Computed values

1. intermetallic PtHg2 (space group P4/mmm, tetragonal), (100) face: DFT-PBE surface formation energy 0.5 J/m²
2. PbCdSeTe (space group R3m, rhombohedral), (11-20) face, 6.4 Å film: rev-vdW-DF2 surface formation energy 0.4 J/m²